Compound & Theory & Interfacial energy [J/m²] \\
\hline
interface between zirconium monohydride and silicon(001) & DFT (r2SCAN) & -0.29 \\
HfN on Ge(001) & DFT (r2SCAN) & 1.46 \\
NbPd3 on AlN(000-1) & DFT (r2SCAN) & 1.98 \\
interface between HfPt3 and beryllium telluride (001) & DFT (r2SCAN) & 1.27 \\